crystal	symmetry	theory	lattice vibrational entropy at 50 K [J/(mol K)]	lattice vibrational entropy at 100 K [J/(mol K)]	lattice vibrational entropy at 200 K [J/(mol K)]	lattice vibrational entropy at 298 K [J/(mol K)]	lattice vibrational entropy at 600 K [J/(mol K)]	lattice vibrational entropy at 1000 K [J/(mol K)]
Ag2HgSiTe3Se	Cm	r2SCAN+rVV10	92.0	180.0	296.8	371.2	507.2	608.0
BaTe2	I4/mcm	r2SCAN+rVV10	33.3	72.6	120.6	149.7	201.6	239.7
BaCa2(CO3)2F2	Cmcm	r²SCAN	18	72	181	264	442	593
Ge(PO4)F	Pnma, No. 62	r²SCAN	4.2	21.0	63.7	102.9	196.7	277.9
BaSiP2	C2/c	r2SCAN+rVV10	16.0	42.0	85.6	118.4	183.2	232.8
Ba2ErRuO6	Fm-3m	r²SCAN	21	74	171	247	403	526
ordered Ag3Ta0.5Nb0.5S4	P-4m2, No. 115	r2SCAN+rVV10	58.4	122.4	221.6	291.2	424.0	524.8
Mo3Te4	R-3, No. 148	r²SCAN	35.7	99.4	197.4	262.5	380.8	469.7
Tm4RhIn	F-43m	r²SCAN	47.4	121.8	216.0	274.2	378.0	454.2
CoSbAsO6	P-31c, No. 163	r2SCAN+U	6.3	29.7	88.2	143.1	272.7	379.8
Cu2HgSnSeS3	Cm, No. 8	r²SCAN	52.0	120.0	225.6	297.6	432.0	532.8
Ba2ZrTe2S2	I4/mmm, No. 139	r2SCAN+rVV10	50.4	125.3	226.8	292.6	411.6	499.8